Compound  Space group  Case  Theory  Result
Ti2Fe2Ru2GaAl  P-4m2, tetragonal  -  r2SCAN  DOS at the Fermi level 0.28 per eV per atom
CaYCu2Si2  P-3m1, trigonal  -  r2SCAN  shear modulus μ 50.4 GPa; elastic modulus (E) 126 GPa; ν 0.25; ρ 4.46 g/cm³; bulk modulus (K) 79.2 GPa; elastic anisotropy (universal index) 0.21
WMo3Te6Se2  P3m1  -  r2SCAN+rVV10  hole effective mass in the ab plane 0.55 m_0
Cs2TlCu2Cl6  C2/m  -  r2SCAN+U+rVV10  real part of the dielectric function at 633 nm 2.3; dielectric loss factor ε″ at 633 nm wavelength 1.2
indium gallium zinc oxide  P2/m, monoclinic  Si_{Ga}-H_{i} complex, ordered alloy  HSE06  association energy (isolated defects minus complex) for Fermi energy at the valence band edge -0.14 eV; association energy (isolated defects minus complex) for Fermi energy at mid-gap -0.14 eV; association energy (isolated defects minus complex) for Fermi energy at the conduction band edge -0.14 eV; association energy (isolated defects minus complex) for neutral pair from neutral constituents -0.14 eV
Cd4Te3Se  Pmm2, orthorhombic  -  r2SCAN+rVV10 and r2SCAN  C11 67.9 GPa; C12 27.8 GPa; C13 39.7 GPa; C22 68.3 GPa; C23 39.7 GPa; C33 55.0 GPa
(110)-oriented MoIr2Al surface  P4/mmm, tetragonal  6.0 Å thick film  rev-vdW-DF2  electron work function 5.1 eV
barium titanium oxide  Pm-3m, cubic  with the lattice vectors of BaTaO3  r2SCAN  mean nearest-neighbor separation 2.218 Å; average distance from the Ti site to its 6 nearest neighbors 2.048 Å
α-BaHfP2O8  -  -  HSE06  V/N 15 A^3/atom
sodium ditellurite  C2/c, monoclinic  Mg_{Na} center, 8f site, fractional coordinates 0.05, 0.02, 0.41  r2SCAN with HSE06 band edges  full width at half maximum of the emission band at 300 K for hole capture at charge 0 0.79 eV
CuTiSbS4  C2/m  -  r2SCAN+rVV10  ρ 3.79 g/cm³; energy relative to the most stable decomposition products 101 meV/atom; cohesive energy 4.20 eV/atom; density of states at the Fermi level 0.04 per eV per atom
Sr2Au4In3Sn  P-4m2, tetragonal  -  r2SCAN  ħω_p (intraband, unscreened) 4.74 eV; minimum principal-axis bare plasma energy ħω_p,min 2.74 eV; lowest plasmon excitation energy 10.70 eV; negative of the ratio of the real to the imaginary part of the permittivity at 633 nm 1.0; total solar absorptance of an opaque surface 30 %; visible transmittance T_vis at a film thickness of 10 nm 33 %
L12 Fe3Ga  -  -  r2SCAN  lowest optical-branch frequency at the BZ center (negative for an imaginary mode) 201.7 cm-1
CaMg2NpO6  R3  -  r2SCAN+U  total magnetic moment per atom 0.1 μ_B/atom
CsZnScTe2Se  Cmcm, orthorhombic  -  r2SCAN+rVV10  main component Vzz of the EFG tensor at Cs 7.29 ×10²¹ V/m²; η of the EFG at Cs 0.01; size of the Cs NMR quadrupolar coupling CQ 0.605 MHz; highest-frequency Cs NQR line 0.130 MHz; main component Vzz of the EFG tensor at Zn -1.73 ×10²¹ V/m²; η of the EFG at Zn 0.27
Ni5Ge  Cmmm, orthorhombic  -  r2SCAN  shear modulus μ 88.5 GPa; elastic modulus (E) 233 GPa; ν 0.32; ρ 9.31 g/cm³; bulk modulus (K) 210 GPa; elastic anisotropy (universal index) 0.77